Calculated properties

formula & space group & case & theory & result \\
\hline
rhombohedral Zr$_3$FeCo$_8$ & R3m, no. 160 & - & r2SCAN & bulk elastic modulus 173 GPa \\
Ba2In2Ge2As & C2/m & - & r2SCAN & reflectivity at 450 nm 48 %; reflectivity at 550 nm 51 %; reflectivity at 633 nm 48 %; reflectivity at 650 nm 48 % \\
tetragonal ScZr$_2$In & I4/mmm, no. 139 & - & r2SCAN & size of the Zr NMR quadrupolar coupling C$_Q$ 5.68 MHz; maximum zirconium nuclear quadrupole resonance (NQR) frequency 1.70 MHz; principal component of the electric field gradient at the indium site 1.84 ×10²¹ V/m²; η$_Q$(In) 0.00; size of the In NMR quadrupolar coupling C$_Q$ 34.4 MHz; maximum indium nuclear quadrupole resonance (NQR) frequency 5.73 MHz \\
orthorhombic Fe$_3$Ni & Cmmm, no. 65 & - & PBEsol+DMFT & max. long-lived d moment (PM state) 1.885 Bohr magnetons; highest instantaneous on-site magnetic moment of the d electrons 2.393 Bohr magnetons \\
tetragonal ZnInSn$_2$ & P4/mmm, no. 123 & - & r2SCAN & unscreened plasma frequency 9.28 eV; RMS Fermi velocity 13.2 ×10⁵ m/s; λ × ρ$_0$ 7.96 ×10⁻¹⁶ Ω m²; minimum plasma frequency 8.21 eV; largest principal plasma frequency 9.77 eV; electrical resistivity times electron mean free path (ρ·λ) for transport along the best axis 7.26 ×10⁻¹⁶ Ω m² \\
orthorhombic VNiPd & Pmmn, no. 59 & - & r2SCAN & density 9.32 g/cc; formation energy ΔE$_{cp}$ relative to the most competing phases 38 meV/atom; E$_{coh}$ per atom 4.71 eV/atom; Fermi-level density of states 0.66 per eV per atom \\
monoclinic RnF$_3$ & P2$_1$/c, no. 14 & fixed XeF$_3$ cell & r2SCAN+D4 & computed energy band gap 3.5 eV \\
RbFe2Te3 & Cmcm & - & r2SCAN+rVV10 & ⟨V$_{Bader}$⟩(Rb) 30.0 Å3; ⟨V$_{Bader}$⟩(Fe) 14.3 Å3; ⟨V$_{Bader}$⟩(Te) 43.3 Å3 \\